r²SCAN predicts that the (01-12) surface plane of Chevrel-phase TbMo6S8 (S termination above a half layer of S and Mo) has a half the trace of the surface stress tensor (tensile positive) of 1.0 N/m.
r2SCAN+rVV10 gives tetragonal SrCuPH (P4/nmm) a shear modulus G of 39 GPa and a modulus of elasticity in tension of 96 GPa.
r²SCAN predicts that hexagonal LaTeF (P63/mmc) (at 300 kelvin) has a median mean free path of heat-carrying phonons of 20 nm, a κ-weighted median phonon speed of 2.0 km/s and a τ_median of heat-conducting phonons of 11 ps.
DFT-LDA predicts that tetragonal Ta2W2Co (I4/mmm) (at the lattice parameters of Ta2W2Ru) has a mean density of states in a window of roughly ±0.2 eV centred on E_F of 1.098 states/eV per atom and a largest single-site spin moment (m_max) of 0.001 μ_B.
r²SCAN predicts that tetragonal Sr2Y2Si2O (I4/mmm) has a V_zz at the Si nucleus of -0.91 ×10²¹ V/m², an electric field gradient asymmetry η at the silicon nucleus of 0.00, a V_zz at the O nucleus of 1.66 ×10²¹ V/m², an electric field gradient asymmetry η at the oxygen nucleus of 0.00, an abs(C_Q) for O of 1.03 MHz and a position of the highest-frequency peak in the oxygen NQR spectrum of 0.309 MHz.
HSE predicts that orthorhombic CrCo2 (Cmcm) (biaxially strained by +2% in the (001) plane) has a mean density of states in a window of roughly ±0.2 eV centred on E_F of 0.614 states/eV per atom, a ΔE vs. the undeformed cell of 14.46 meV atom⁻¹ and a mean in-plane stress (negative in compression) of 10.93 GPa.
r²SCAN gives rhombohedral TlBe2(BO3)F2 (R32) (remark: signs depend on the cell's orientation) an ionic contribution to the electro-optic coefficient r11 of -0.15 pm/V and an ionic contribution to the electro-optic coefficient r41 of 0.13 pm/V.
r²SCAN gives orthorhombic ScZrZn6 (Amm2) an ε_2^inter(3 eV) of 17 and an ε_2^inter(5 eV) of 12.
r2SCAN+rVV10 gives Ag(C8H6ON4S)(PF6) (Cm) an abs(C_Q) for O of 9.92 MHz, a position of the highest-frequency peak in the oxygen NQR spectrum of 2.97 MHz, a V_zz at the S nucleus of -18.4 ×10²¹ V/m², an electric field gradient asymmetry η at the sulfur nucleus of 0.29, an abs(C_Q) for S of 30.9 MHz and a position of the highest-frequency peak in the sulfur NQR spectrum of 15.7 MHz.
r²SCAN gives tetragonal LaSc2Ga (P4/mmm) a heat of formation of -0.30 eV atom⁻¹.
r2SCAN+rVV10 gives rhombohedral Ni2Se3 (R-3) a volume per atom of 17.1 Å³/atom.
PET-OMat-S (machine-learned potential) gives tetragonal Rh4AuSn3 (P4/mmm) (remark: without LO-TO splitting) a highest-frequency Γ mode without LO–TO splitting of 200 cm⁻¹.